Simulation summary

crystal	symmetry	method	remark	total spin moment [μB/formula unit]
PdUS2	P21/c	r2SCAN	the magnetic order is undecided	0.00
Hf3VS4Se4	Pm	BEEF-vdW	another spin order may be lower	1.06
yttrium oxytungstate (Y2WO6)	I-42m	r2SCAN	-	0.00
SnReSe4	P2/m	rev-vdW-DF2	doubtful: the run may have ended in a false, metastable or unconverged electronic or spin state; another spin order may be lower	0.78